First-principles data

## Cr3Ir5 (Cmmm)
DFT-r2SCAN results
cell volume (16 atoms): 219.5 Å³

## γ-InSe (R3m)
r2SCAN+rVV10 results
cell volume (hexagonal axes): 353.2 Å³
number of atoms in the cell: 12

## V9W5Se24 (Pmm2)
DFT-r2SCAN results
cell volume: 755.4 Å³
number of formula units Z: 1
volume per atom: 19.88 Å³

## BeCd3Te3Se (R3m)
DFT-r2SCAN results
cell volume (hexagonal axes, 24 atoms): 721.4 Å³

## Mn4Co3Al (Amm2)
DFT-r2SCAN results
cell volume: 194.9 Å³
number of atoms in the cell: 16

## CsHgInCl6 (P312)
DFT-PBEsol results
cell volume: 302.5 Å³
number of formula units Z: 1
volume per atom: 33.61 Å³

## AgInTeS (I212121)
DFT-r2SCAN results
cell volume (16 atoms): 462.8 Å³
volume per atom: 28.92 Å³

## Hf2ZrGa3 (Cmmm)
r2SCAN+SOC results
cell volume: 218.8 Å³
number of formula units Z: 2

## HfRhBi (F-43m)
r2SCAN+rVV10 results
cell volume: 256.7 Å³
number of formula units Z: 4

## TlTaF6 (R-3)
DFT-r2SCAN results
cell volume (hexagonal axes): 628.8 Å³
number of atoms in the cell: 24
volume per atom: 26.20 Å³

## Zr2GeO6 (P-1)
DFT-PBE results
cell volume (18 atoms): 206.6 Å³

## NaScRu2O6 (I-42m)
DFT-PBEsol results
cell volume: 217.5 Å³
number of atoms in the cell: 20
volume per atom: 10.87 Å³

## La5In4Ge (P4/mmm)
DFT-r2SCAN results
cell volume: 299.2 Å³
number of formula units Z: 1
volume per atom: 29.92 Å³

## In2AlIrS6 (R3)
r2SCANh results
cell volume (hexagonal axes, 30 atoms): 579.3 Å³
volume per atom: 19.31 Å³

## CsTa12Ge3C6Cl6 (P-62m)
DFT-r2SCAN results
cell volume: 488.9 Å³
number of atoms in the cell: 28

## KCdCoCl5 (C2/c)
r2SCAN+U+rVV10 results
cell volume: 845.4 Å³
number of formula units Z: 4

## Rh2Ir4In7Sn (Pm)
DFT-HSE06 results
cell volume (14 atoms): 286.0 Å³

## B4PSb3 (R3m)
PET-OMAD-S (machine-learned potential) results
cell volume (hexagonal axes, 24 atoms): 388.2 Å³

## LiF (I4/mmm)
vdW-DF2 results
cell volume (Z = 4): 87.88 Å³

## Zn3AlAs3 (P42/nmc)
r2SCAN+rVV10 results
cell volume (56 atoms): 1166 Å³

## Nb2WVO8 (Cmmm)
DFT-PBEsol results
remark: not the ground state; doubtful
cell volume: 266.0 Å³
number of formula units Z: 2
volume per atom: 11.08 Å³

## LaAlO3 (Imma)
AM05 results
cell volume (Z = 4): 217.4 Å³

## Gd3NiSi2 (Pnma)
DFT-r2SCAN results
cell volume (24 atoms): 537.6 Å³

## Sc2SbP (P63/mmc)
DFT-r2SCAN results
cell volume: 176.1 Å³
number of atoms in the cell: 8
volume per atom: 22.01 Å³

## Zn4As2Se (P-4)
r2SCAN+rVV10 results
cell volume (56 atoms): 1165 Å³
volume per atom: 20.80 Å³

## KTl3Cr2V2Cl10F2 (P1)
DFT-r2SCAN results
cell volume: 486.2 Å³
number of formula units Z: 1

## Mg2VSe4F (C2/m)
r2SCAN+rVV10 results
cell volume: 610.9 Å³
number of formula units Z: 4

## Mo2Ru3Ag2Rh (Amm2)
DFT-PBEsol results
cell volume (16 atoms): 231.8 Å³

## HfZrNb2Te2 (P4mm)
DFT-PBE results
cell volume: 146.2 Å³
number of formula units Z: 1

## KMnF4 (P21/c)
r2SCAN+U results
cell volume: 177.5 Å³
number of formula units Z: 2

## CaIrGaAl (C2/m)
DFT-PBEsol results
cell volume: 305.8 Å³
number of formula units Z: 4

## SnGe4C (P3m1)
HSEsol results
cell volume (Z = 1): 122.7 Å³